DFT (r2SCAN) gives monoclinic O4Rb2W in C2/m, monoclinic an enthalpy of formation of -2.36 eV atom⁻¹. DFT (r2SCAN) predicts that Y3RuIr2In2Sn in Amm2 has an enthalpy of formation of -0.72 eV atom⁻¹. hybrid DFT (HSE06) predicts that orthorhombic Au3In4 in Cmmm, orthorhombic (remark: doubtful: it includes the strain energy of another functional's geometry) has an enthalpy of formation of -0.16 eV atom⁻¹. optB86b-vdW predicts that SrZrO3 in Pnma has an enthalpy of formation of -3.52 eV atom⁻¹. As measured, it has a formation enthalpy of -422.6 kcal/mol (298 K). r²SCAN+U gives triclinic CaCrO7P2 in P-1, triclinic an enthalpy of formation of -2.71 eV atom⁻¹. rev-vdW-DF2 gives D022-Ga3Ti (remark: doubtful: it includes the strain energy of another functional's geometry) an enthalpy of formation of -0.36 eV atom⁻¹. r²SCAN+rVV10 predicts that monoclinic Cd2Cl6Hg in C2/m, monoclinic has an enthalpy of formation of -1.22 eV atom⁻¹. DFT (PBEsol) gives orthorhombic GeLa4Pt2Si5 in Fmm2, orthorhombic an enthalpy of formation of -1.00 eV atom⁻¹. DFT (r2SCAN) predicts that orthorhombic O2Sb in Pnna, orthorhombic has an enthalpy of formation of -1.49 eV atom⁻¹. Experiment gives Sb2O4 (phase not stated) a formation enthalpy of -209.8 kcal/mol, or -1.516 eV/atom (calorimetry). DFT (r2SCAN) predicts that tetragonal Cu5Ni in P4/mmm, tetragonal (remark: doubtful: it includes the strain energy of another functional's geometry) has an enthalpy of formation of 0.02 eV atom⁻¹. DFT (PBEsol) gives tetragonal AgFeSc2 in P4/mmm, tetragonal an enthalpy of formation of -0.27 eV atom⁻¹. DFT (PBE) predicts that monoclinic I6Pb5S2 in C2/m, monoclinic has an enthalpy of formation of -0.61 eV atom⁻¹. r²SCAN+rVV10 gives Ga2BiAs in I-42d an enthalpy of formation of -0.19 eV atom⁻¹. DFT (PBEsol) gives Co2B3 in P63/mmc an enthalpy of formation of -0.19 eV atom⁻¹. DFT (r2SCAN) predicts that monoclinic AuBa3Pt in C2/m, monoclinic has an enthalpy of formation of -0.70 eV atom⁻¹. r²SCAN+rVV10 predicts that triclinic C12H8ClNO2S2 in P-1, triclinic has an enthalpy of formation of -0.02 eV atom⁻¹. r²SCAN+rVV10 predicts that Dy2SiAt2 in R-3m has an enthalpy of formation of -1.18 eV atom⁻¹. hybrid DFT (HSE06) predicts that monoclinic AlCa4Co2GaIr2 in C2, monoclinic (remark: doubtful: it includes the strain energy of another functional's geometry) has an enthalpy of formation of -0.39 eV atom⁻¹. DFT (r2SCAN) gives monoclinic AmCs5O6 in C2/m, monoclinic an enthalpy of formation of -1.79 eV atom⁻¹. r²SCAN+U gives Ba2Cu2RuO6 in Cm an enthalpy of formation of -1.76 eV atom⁻¹. r²SCAN+D3(BJ) gives Bi2In2Sb2S9 in C2/m an enthalpy of formation of -0.53 eV atom⁻¹. r²SCAN+rVV10 predicts that trigonal Mo3Se2Te4 in P3m1, trigonal has an enthalpy of formation of -0.42 eV atom⁻¹. DFT (r2SCAN) gives Ca2ScPaN4 in P2/m an enthalpy of formation of -1.75 eV atom⁻¹. DFT (LDA) predicts that MnVSe3 in P21/m (remark: doubtful: it includes the strain energy of another functional's geometry) has an enthalpy of formation of -0.49 eV atom⁻¹.